Simulation summary

Within r2SCAN meta-GGA, Bi2Mg2RbK (P4mm, no. 99) is found to have a calculated band gap of 0.88 eV.
sulvanite copper niobium selenide (P-43m, no. 215) was studied in r2SCAN meta-GGA, where its mean Bader basin volume (Cu) equals 15.0 Å³, its mean Bader basin volume (Nb) equals 14.0 Å³ and its mean Bader basin volume (Se) equals 30.6 Å³.
Zn6AuIrBa2 (Fm-3m, no. 225) was studied in r2SCAN meta-GGA, where its absorption of a small sphere in water (400 to 700 nm) equals 9.8 μm²/μm³ and its absorption of a small sphere in water (700 to 1350 nm) equals 6.3 μm²/μm³.
Within r2SCAN+U+rVV10, RbLiFeBr4 (I-4) is found to have an electron density of states mass of 13 m_e, an effective density of conduction states at 300 K of 1.1e+21 per cm³, a distance to the next conduction band of its spin of 0.23 eV, a distance to the conduction bottom of the other spin of 1.09 eV, a hole mass of 8.4 m_e and a hole density of states mass of 7.6 m_e.
the (1 0 0) AgBaSF surface (P4/nmm, no. 129) (16.8 Å thick) was studied in r2SCAN meta-GGA, where its surface electron affinity equals 2.31 eV.
Within r2SCAN meta-GGA, Al2Pt8Zr (Immm, no. 71) is found to have a width of hyperbolic range of 0.00 eV and a mean interband ε2 from 800 to 2500 nm of 36.
Hg2GeS4 (I-42m) was studied in r2SCAN+rVV10, where its electron density of states mass equals 0.19 m_e, its effective density of conduction states at 300 K equals 2.1e+18 per cm³, its distance to the next conduction band equals 1.85 eV, its hole mass equals 0.91 m_e, its hole density of states mass equals 1.6 m_e and its effective density of valence states at 300 K equals 5.2e+19 per cm³.
Within r2SCAN meta-GGA, ZrCrAgS4 (Cm, no. 8) is found to have a band centre from the valence band top (filled shells, S 3p) of -2.99 eV.
Within r2SCAN meta-GGA, the N–Sn complex (N_{O}–Sn_{Hf}) in monoclinic hafnium(IV) oxide is found to have a lowest energy found relative to the nearest pair (charge -1, 4.6 Å apart) of 0.26 eV and a lowest energy found relative to the nearest pair (charge -1, 4.92 Å apart) of 0.29 eV.
Pd4PtNb (Cmmm, no. 65) was studied in PET-OMat-S (machine-learned potential), where its volume equals 15.7 Å³/atom.
MoWNbTa (I4/mmm, no. 139) ((001) plane strained biaxially by -1%) was studied in r2SCAN+SOC, where its calculated band gap equals 0.00 eV.
Within r2SCAN+rVV10, InMg2Rb2Cl7 (I4/mmm, no. 139) is found to have a band centre from the valence band top (filled shells, Cl 3p) of -2.09 eV.